Simulation summary

Crystal; Symmetry; Functional; (1/ρ)(dρ/dT) at 300 K [% per K]; ρ(77 K) [micro-ohm cm]; 8 nm wire resistivity at 300 K along the best of three axes [micro-ohm cm]; Current-weighted electron mean free path at 300 K [nm]; Transport relaxation time τtr (Drude model, 300 K) [fs]; Wiedemann–Franz electronic thermal conductivity at 300 K [W/mK]
Zr4C3O; Cmmm; r²SCAN; 0.47; 1.1; 25; 9.3; 12; 42
ZrCuSiAs; P4/nmm; r²SCAN; 0.40; 1.6; 49; 19; 25; 42
ZrOs; Pm-3m; PBEsol with spin–orbit coupling; 0.37; 0.61; 26; 46; 45; 160
LaSn2; Cmmm; r²SCAN; 0.34; 8.2; 46; 5.4; 7.4; 19
Ti2MnRh2CuGa2; P-4m2; r²SCAN; 0.37; 3.6; 44; 8.7; 20; 30